DFT results

| Crystal | Symmetry | Functional | Result |
|---|---|---|---|
| CsKLi2Se2 | P4mm | GGA-PBEsol | ΔHf -1.2 eV atom⁻¹ |
| orthorhombic Ca8SnN2 | Immm, no. 71 | r2SCAN+rVV10 | shear modulus of elasticity 23.9 GPa; E 58.1 GPa; lateral contraction ratio ν 0.21; crystal density 2.53 g/cm3; bulk modulus 32.3 GPa; universal anisotropy index A^U 1.7 |